Crystal	Space group	Method	Remark	Result
PmAg3Te3	R-3	HSE06	4f levels left out	theoretical least direct gap 1.82 eV; theoretical band gap with spin-orbit coupling 1.53 eV
Bi2ZnS4	C2/m	HSE06	-	theoretical least direct gap 2.15 eV; theoretical band gap with spin-orbit coupling 1.60 eV; theoretical least direct gap with spin-orbit coupling 1.70 eV